Simulation summary

compound; space group; functional; remark; result
Cs2RbI3; I4/mmm; MACE-MPA-0+D3(BJ) (machine-learned potential); -; "volume of the conventional unit cell 639.9 Å³; number of formula units Z 2"
hexagonal Ga2SeS; P-6m2, No. 187; DFT-LDA; -; "volume of the unit cell 177.8 Å³; number of formula units Z 2"
Y3O4; P21/c; r2SCAN+rVV10; -; unit cell volume (Z = 8) 905.0 Å³
Mn2SbO2(AsO4); Pnma; r2SCAN+U; -; "unit cell volume (Z = 4) 554.4 Å³; volume per atom 13.86 Å³"
tetragonal Ga4GeSb2Te; I-42m, No. 121; HSE06+D3; -; "cell volume 425.9 Å³; number of formula units Z 2"
Ga8P7N; Fm-3m; DFT (PBE); -; "volume of the unit cell (Z = 4) 1041 Å³; volume per atom 16.27 Å³"
wolframite-type ScTaO4; P2/c, No. 13; DFT (PBE); -; "volume of the conventional unit cell 143.6 Å³; number of atoms in the cell 12"
MgSc2SiN4; I-42m; r2SCAN+D3(BJ); -; "volume of the conventional unit cell 199.0 Å³; number of atoms in the cell 16"
tetragonal Ni6Co8AlRu; I4/mmm, No. 139; r2SCAN meta-GGA; doubtful; unit cell volume (32 atoms) 354.0 Å³
trigonal TaHfSi; P3212, No. 153; r2SCAN meta-GGA; -; "unit cell volume 158.4 Å³; number of atoms in the cell 9"
tetragonal La2MnPd3P4; P-4m2, No. 115; SevenNet-0 (machine-learned potential); not the ground state; unit cell volume (Z = 1) 182.3 Å³
trigonal Sn5Ge3Si4; P3m1, No. 156; GFN1-xTB (tight binding); -; "cell volume 325.5 Å³; number of atoms in the cell 12"
hexagonal MoRu2Ni; P-6m2, No. 187; MS1; -; "volume of the conventional unit cell 53.36 Å³; number of atoms in the cell 4"
monoclinic MgPd2Zn2; C2/m, No. 12; r2SCAN meta-GGA; -; "cell volume V (Z = 2) 147.4 Å³; volume per atom 14.74 Å³"
monoclinic Ge3W2MoO12; C2/m, No. 12; r2SCAN+rVV10; -; volume of the conventional unit cell (72 atoms) 728.6 Å³
trigonal Rh2Ga2Sn; P-3m1, No. 164; r2SCAN meta-GGA; -; "unit cell volume 84.60 Å³; number of atoms in the cell 5"